Formula & Symmetry & Method & Im ε_inter at ħω = 3 eV & Im ε_inter at ħω = 5 eV \\
\hline
orthorhombic Pd5Y3Si & Imma & DFT (r2SCAN) & 11 & 6.9 \\